First-principles data

* Sn2PbSSeTe in I4mm: r2SCAN ΔH_mix relative to Pb3SSeTe (I4mm) and Sn3SSeTe (I4mm) -10.68 meV atom⁻¹